First-principles data

Q: What does DFT-PBEsol give for zinc orthostannate (Pbam)?
A: The volume of the unit cell is 161.7 Å³ and the number of atoms in the cell is 14.